First-principles data

PbI2 (Pbcn) by r2SCAN+rVV10 => unit-cell volume 528.0 Å³, number of formula units Z 4, volume per atom 44.00 Å³